| crystal | symmetry | system | theory | remark | result |
|---|---|---|---|---|---|
| baddeleyite-type hafnium dioxide | - | Ti–Zr complex (Ti_Hf–Zr_Hf) | DFT-HSE06 | - | E(+1/0) - E_VBM 0.29 eV; donor ionization energy (+1/0) 5.40 eV; acceptor ionization energy (0/−1) 3.72 eV; E_CBM - E(0/−1) 1.97 eV; E(−1/−2) - E_VBM 5.27 eV; E_CBM - E(−1/−2) 0.42 eV |
| Al2Cs3Sb3 | P2_1/m | Gd incorporated on the Cs sublattice, Wyckoff 2e, x = 0.96, y = 0.25, z = 0.6 | DFT-HSE06 | 4f levels left out | E(+2/+1) - E_VBM 0.52 eV; E_CBM - E(+2/+1) 0.73 eV; E(+1/0) - E_VBM 0.78 eV; donor ionization energy (+1/0) 0.48 eV |
| BGeLiO4 | I-4 | N incorporated on the O sublattice | DD-RSH-CAM | further charges may be stable | acceptor ionization energy (0/−1) 5.45 eV; E_CBM - E(0/−1) 3.81 eV |
| Mg3N4W | Pmn2_1 | Mg antisite on the W site | DD-RSH-CAM | - | E(−2/−3) - E_VBM 3.39 eV; E_CBM - E(−2/−3) 2.18 eV; E(−3/−4) - E_VBM 4.67 eV; E_CBM - E(−3/−4) 0.90 eV |
| B10O21Pb6 | P-1 | Be incorporated on the B sublattice, on the 2i (0.44, 0.57, 0.8) site | r2SCAN with HSE06 band edges | further charges may be stable | acceptor ionization energy (0/−1) 0.94 eV; E_CBM - E(0/−1) 3.42 eV |
| BaAl(BO3)F2 | P-62c | O vacancy | r2SCAN with HSE06 band edges | further charges may be stable | E(+2/0) - E_VBM 3.90 eV; E_CBM - E(+2/0) 4.41 eV; acceptor ionization energy (0/−1) 7.51 eV; E_CBM - E(0/−1) 0.79 eV; E(−1/−2) - E_VBM 7.86 eV; E_CBM - E(−1/−2) 0.44 eV |
| ZB gallium(III) arsenide | - | O–vacancy complex (O_As–V_Ga) | DFT-r2SCAN | - | acceptor ionization energy (0/−1) 0.10 eV; E(−1/−2) - E_VBM 0.33 eV |
| cubic indium sesquioxide | - | N–Zn complex (N_O–Zn_In) | DFT-HSE06 | - | E(+4/+3) - E_VBM 0.90 eV; E_CBM - E(+4/+3) 1.70 eV; E(+3/+2) - E_VBM 1.26 eV; E_CBM - E(+3/+2) 1.35 eV; E(+2/+1) - E_VBM 2.00 eV; E_CBM - E(+2/+1) 0.60 eV |
| α-aluminium oxide | - | C–Si complex (C_O–Si_Al) | DFT-HSE06 | - | E(+3/+2) - E_VBM 2.25 eV; E_CBM - E(+3/+2) 5.85 eV; E(+2/+1) - E_VBM 2.45 eV; E_CBM - E(+2/+1) 5.65 eV; E(+1/0) - E_VBM 3.09 eV; donor ionization energy (+1/0) 5.02 eV |
| AgLa3Se7Si | P6_3 | Zr incorporated on the La sublattice | DFT-HSE06 | - | E(+1/0) - E_VBM 1.69 eV; donor ionization energy (+1/0) 0.67 eV |
| beta-gallium(II) sulfide | P6_3/mmc | Br incorporated on the S sublattice | DFT-HSE06 | - | E(+1/0) - E_VBM 1.76 eV; donor ionization energy (+1/0) 0.57 eV; acceptor ionization energy (0/−1) 2.05 eV; E_CBM - E(0/−1) 0.28 eV |
| antimony trisulfate (Sb2(SO4)3) | P2_1/c | C incorporated on the O sublattice, Wyckoff 4e, x = 0.16, y = 0.56, z = 0.4 | DD-RSH-CAM | further charges may be stable | E(+2/−2) - E_VBM 3.60 eV; E_CBM - E(+2/−2) 3.63 eV |
| zirconium fluoride (ZrF4) | P2_1/c | Al incorporated on the Zr sublattice | DFT-HSE06 | - | acceptor ionization energy (0/−1) 2.32 eV; E_CBM - E(0/−1) 5.52 eV |
| GeO4Ti | Cmmm | Nb incorporated on the Ti sublattice | DFT-HSE06 | further charges may be stable | E(+1/0) - E_VBM 2.74 eV; donor ionization energy (+1/0) 0.15 eV |
| orthorhombic silicon disulfide | Ibam | Ti incorporated on the Si sublattice | DFT-HSE06 | - | acceptor ionization energy (0/−1) 2.70 eV; E_CBM - E(0/−1) 1.14 eV |
| LaGeBO5 | P31 | interstitial H | DFT-HSE06 | further charges may be stable | E(+1/−1) - E_VBM 3.70 eV; E_CBM - E(+1/−1) 2.39 eV |
| calcite-type magnesium carbonate | - | Tm incorporated on the Mg sublattice | r2SCAN with HSE06 band edges | 4f levels left out | E(+1/0) - E_VBM 5.71 eV; donor ionization energy (+1/0) 1.45 eV; acceptor ionization energy (0/−1) 5.97 eV; E_CBM - E(0/−1) 1.19 eV |
| IrSbTe | P2_13 | Sb vacancy | r2SCAN with HSE06 band edges | further charges may be stable | E(+1/0) - E_VBM 0.61 eV; donor ionization energy (+1/0) 0.65 eV; acceptor ionization energy (0/−1) 1.04 eV; E_CBM - E(0/−1) 0.22 eV |
| cubic perovskite strontium metasilicate | - | N incorporated on the O sublattice | r2SCAN with HSE06 band edges | - | E(+1/0) - E_VBM 1.31 eV; donor ionization energy (+1/0) 3.41 eV; acceptor ionization energy (0/−1) 2.18 eV; E_CBM - E(0/−1) 2.54 eV |
| BaF6GaIn | P3m1 | Ba antisite on the In site | r2SCAN with HSE06 band edges | - | E(+1/0) - E_VBM 3.23 eV; donor ionization energy (+1/0) 1.58 eV; acceptor ionization energy (0/−1) 3.37 eV; E_CBM - E(0/−1) 1.44 eV |
| bismuth trioxide (Bi2O3) | P2_1/c | Sn incorporated on the Bi sublattice, Wyckoff 4e, x = 0.21, y = 0.59, z = 0.07 | r2SCAN with HSE06 band edges | - | E(+1/−1) - E_VBM 1.59 eV; E_CBM - E(+1/−1) 1.74 eV |
| Na2BeB2O5 | C2/c | interstitial Be | r2SCAN with HSE06 band edges | - | E(+2/0) - E_VBM 4.52 eV; E_CBM - E(+2/0) 2.24 eV; acceptor ionization energy (0/−1) 6.53 eV; E_CBM - E(0/−1) 0.23 eV |
| hafnium orthosilicate (HfSiO4) | I4_1/amd | F–La complex (F_O–La_Hf) | PBE0 | - | E(+1/0) - E_VBM 0.64 eV |
| amorphous SrTiO3 | - | interstitial Cu, mean over sites | DFT-HSE06 | this method failed its lab check; a learned potential made the glass; the carrier often lies away from the defect | E(+1/0) - E_VBM 3.91 eV; donor ionization energy (+1/0) 0.90 eV; acceptor ionization energy (0/−1) 4.05 eV; E_CBM - E(0/−1) 0.76 eV; E(+1/−1) - E_VBM 3.98 eV; E_CBM - E(+1/−1) 0.83 eV |